DFT results

ZrSiO4 (space group I41/amd); r2SCAN; temperature derivative of thermal pressure in the a direction at 300 K 1.7 MPa/K; thermal pressure coefficient along the b axis at 300 K 1.7 MPa/K; temperature derivative of thermal pressure in the c direction at 300 K 2.6 MPa/K
ZrCuSi (space group Pnma, #62); r2SCAN; temperature derivative of thermal pressure in the a direction at 300 K 4.3 MPa/K; thermal pressure coefficient along the b axis at 300 K 4.1 MPa/K; temperature derivative of thermal pressure in the c direction at 300 K 4.4 MPa/K
BaY2O4 (space group Pnma); r2SCAN; temperature derivative of thermal pressure in the a direction at 300 K 3.5 MPa/K; thermal pressure coefficient along the b axis at 300 K 3.7 MPa/K; temperature derivative of thermal pressure in the c direction at 300 K 3.3 MPa/K
HgZn3O4 (space group Pmn21, #31); r2SCAN; temperature derivative of thermal pressure in the a direction at 300 K 1.4 MPa/K; thermal pressure coefficient along the b axis at 300 K 1.3 MPa/K; temperature derivative of thermal pressure in the c direction at 300 K 1.4 MPa/K